Calculated properties

We ran r²SCAN on GdMoO4Cl (C2/m) and found that its average Bader charge of Gd is 2.25 e, its average Bader charge of Mo is 2.77 e, its average Bader charge of O is -1.07 e and its average Bader charge of Cl is -0.73 e.

When orthorhombic MgPt5 (Cmmm, No. 65) is calculated with r²SCAN, the average Bader charge of Mg is 1.66 e and the average Bader charge of Pt is -0.33 e.